Calculated properties

monoclinic Fr2VTeSe2 (C2/m) by r2SCAN → mean sphere-integrated spin moment per V atom 0.50 μB